Computed values

Calculations on HfSnO4 [Pc] with r²SCAN yield a K0 of 180 GPa. With r²SCAN, we obtain for Sc5O6 [C2/m] a K0 of 166 GPa.